Simulation summary

According to r2SCAN+rVV10 with HSE06 band edges, delafossite PtCoO<sub>2</sub> (0001) on a tetragonal BaCu<sub>2</sub>O<sub>2</sub> (100) substrate (remark: this method failed a lab check: a barrier's change between two metals on one substrate) has an n-type barrier height of 1.15 eV and a p-type barrier height of 1.44 eV. According to r2SCAN meta-GGA, Hf<sub>3</sub>Zr<sub>3</sub>MnSb<sub>2</sub> (space group P-62m) has a largest on-site spin moment (sphere-integrated) of 2.82 Bohr magnetons. According to DFT (PBEsol), Ti<sub>2</sub>SeS (space group P-6m2) (periodic 1/1 multilayer) has a DOS near E<sub>F</sub> (about ±0.4 eV) of 0.578 states/eV per atom. According to r2SCAN meta-GGA, ScPdCuZn (space group F-43m) has a mean Sc Bader volume of 10.2 Å³, a mean Pd Bader volume of 20.6 Å³, a mean Cu Bader volume of 15.9 Å³ and a mean Zn Bader volume of 14.2 Å³. At the r2SCAN meta-GGA level, La3MnInS7 (space group P6_3) (at 600 K) shows a phonon frequency below which 50% of the heat is carried for a grain size of 100 nm of 34 cm-1 and a phonon frequency below which 90% of the heat is carried for a grain size of 100 nm of 82 cm-1. At the r2SCAN+D3(BJ) level, C<sub>7</sub>H<sub>10</sub>O<sub>5</sub> (space group P1) shows a lowest zone-center optical phonon frequency (negative if imaginary) of 63.31 cm-1. According to r2SCAN meta-GGA, Ce2Ru2Pb (space group Cmmm) has an average interband contribution to Im(ε) in the 800–2500 nm range of 36. According to evGW0 from r2SCAN, Mg<sub>2</sub>HgZnS<sub>4</sub> (space group I-42m) has an E<sub>g</sub>^dir (evGW₀) of 3.48 eV. At the r2SCAN meta-GGA level, Sc<sub>3</sub>ZrSn<sub>2</sub> (space group Cmmm) shows an E<sub>f</sub> of -0.56 eV per atom. At the r2SCAN+SOC level, Ga<sub>2</sub>TeSe<sub>2</sub> (space group Cc) shows a S (undoped, 900 K) of -429 uV/K. According to DFT (PBEsol), KNaSr<sub>2</sub>Cl<sub>6</sub> (space group R3) has an E<sub>f</sub> of -2.26 eV per atom. According to r2SCAN meta-GGA, Cr<sub>3</sub>Se<sub>2</sub>S<sub>2</sub> (space group C2/m) has a partial DOS of Cr 3d states at E<sub>F</sub> per eV and Cr atom of 0.39, a partial DOS of Se 4p states at E<sub>F</sub> per eV and Se atom of 0.14 and a partial DOS of S 3p states at E<sub>F</sub> per eV and S atom of 0.15. At the r2SCAN meta-GGA level, ScOs<sub>2</sub>B (space group Cmcm) shows an E<sub>f</sub> of -0.40 eV per atom. According to r2SCAN meta-GGA, Mg3SeO6 (space group R-3) has a max. phonon frequency of 787 cm-1, a zone-center wavenumber ν<sub>LO</sub> of the highest longitudinal mode of 787 cm-1, an average phonon frequency ⟨ω⟩ of 425 cm-1, a θ<sub>D</sub> (from mean phonon frequency) of 816 K, a largest phonon band gap of 46 cm-1 and an energy of zero-point lattice vibrations of 79.1 meV/atom. At the r2SCAN meta-GGA level, SrAlB<sub>3</sub>O<sub>6</sub>F<sub>2</sub> (space group P2<sub>1</sub>/c) shows a stiffness matrix element C<sub>44</sub> of 44.0 GPa, a stiffness matrix element C<sub>55</sub> of 38.7 GPa, a stiffness matrix element C<sub>66</sub> of 69.1 GPa, a stiffness matrix element C<sub>15</sub> of 21.5 GPa, a stiffness matrix element C<sub>25</sub> of 22.3 GPa and a stiffness matrix element C<sub>35</sub> of -2.1 GPa. At the r2SCAN+rVV10 level, monolayer MgBr<sub>2</sub> stacked on monolayer Mo<sub>0.75</sub>W<sub>0.25</sub>Se<sub>2</sub> shows an interfacial binding energy (E<sub>b</sub>) of 12.3 meV Å⁻², an interlayer distance of 3.59 angstrom and an interface dipole Δ of -0.0964 eV.